Simulation summary

Calculations on CaCoNi in Imma with r2SCAN meta-GGA yield a N(EF) of 0.58 per eV per atom.

With r2SCAN meta-GGA, we obtain for Ca5PtAg4 intermetallic in P4/mmm a N(EF) of 0.63 per eV per atom.

With r2SCAN meta-GGA, we obtain for Y2Mg3Cu intermetallic in R-3m a N(EF) of 0.62 per eV per atom.

Calculations on Mg2Au2Sb (magnesium gold antimonide) in P4/mbm with r2SCAN meta-GGA yield a N(EF) of 0.32 per eV per atom.

With r2SCAN meta-GGA, we obtain for cubic perovskite EuLiH3 a N(EF) of 0.044 per eV per atom.

With r2SCAN meta-GGA, we obtain for Mo2PtC (molybdenum platinum carbide) in P-3m1 a N(EF) of 0.71 per eV per atom.

With r2SCAN meta-GGA, we obtain for Ta2Ni3Ge (tantalum nickel germanide) in P63/mmc a N(EF) of 0.51 per eV per atom.

With r2SCAN meta-GGA, we obtain for Y3AuZn2 intermetallic in P4/mmm a N(EF) of 0.71 per eV per atom.

Calculations on Sc2CrAl3 intermetallic in P63/mmc with r2SCAN meta-GGA yield a N(EF) of 0.31 per eV per atom.

Calculations on Mg2Au5Ge in Cmmm with r2SCAN meta-GGA yield a N(EF) of 0.26 per eV per atom.

Calculations on CuMnLa2As2O2 in P-4m2 with r2SCAN meta-GGA yield a N(EF) of 0.23 per eV per atom.

With r2SCAN meta-GGA, we obtain for Ti2TaSi2 in P4/mbm a N(EF) of 0.41 per eV per atom.